formula, symmetry, system, method, a-axis phonon thermal conductivity κ_ph [W/(m·K)], phonon thermal conductivity along b [W/(m·K)], lattice thermal conductivity κ_l in the c direction [W/(m·K)]
monoclinic RhSbO4, P21/c, at 600 kelvin, r2SCAN, 8.7, 7.7, 9.8